Computed values

rev-vdW-DF2 run on CrS2 [I-42d] (remark: doubtful: the cells may be in different spin or electronic states, so their differences needn't come from the stated change) finished: unit cell volume = 255.1 Å³, number of formula units Z = 4
r2SCAN+rVV10 run on Ba2CuHgO4 (barium copper mercury oxide) [P4/mmm, tetragonal] finished: unit cell volume = 143.0 Å³, number of atoms in the cell = 8, volume per atom = 17.87 Å³